FeSbO4 [Pnc2] by r2SCAN+U → bulk modulus 203 GPa
Zr₄NiGa [P4/mcc], at 6 GPa by GGA-PBEsol → volume 17.9 Å³ per atom
CsCuInCl6 [C2] by r2SCAN+U+rVV10 → energy above hull 51 meV/atom, density 3.15 g/cm³
thoreaulite (SnTa₂O₆), Ni(Ta) by r2SCAN with HSE06 band edges → unpaired electrons (charge -2) 3, unpaired electrons (charge -3) 2
Sc₃In₂AlN₆ [P2/m] by r²SCAN (remark: doubtful) → mean electron effective mass 0.34 electron masses
KAgHfTe₂Se [P2₁/m], Hᵢ by r2SCAN+rVV10 with HSE06 band edges → transition level above valence band (+1/-1) 0.26 eV, transition level below conduction band (+1/-1) 0.36 eV
KGeSb [P6₃mc] by HSEsol → calculated band gap 0.67 eV
CdZn3Se4 [P-43m], Se on Zn's site by HSE → transition level above valence band (+2/+1) 0.15 eV, transition level below conduction band (+2/+1) 1.95 eV, transition level above valence band (+1/0) 0.53 eV, transition level below conduction band (+1/0) 1.57 eV, transition level above valence band (0/-2) 1.81 eV, transition level below conduction band (0/-2) 0.29 eV
Ba4Ag3Mn2O4Se4 [Ibam] by r²SCAN → density 6.47 g/cm³, energy above competing phases 82 meV/atom, cohesive energy 4.43 eV/atom, states at Fermi level 0.09 per eV per atom
ZrTa2W8 [C2/m] by EAM (force field) → volume 16.6 Å³ per atom
SiCl2F3I [Cmce] by PET-MAD-S 1.6+D3(BJ) (machine-learned potential) → volume 22.5 Å³ per atom
β-Al₀.₅Ga₁.₅O₃/β-Al₁.₅Ga₀.₅O₃ heterostructure (substrate: β-Al₀.₅Ga₁.₅O₃(001)) by a dielectric-dependent hybrid + spin-orbit coupling (remark: this method failed a lab check: barrier for holes) → hole barrier from the first layer into the second 0.270 eV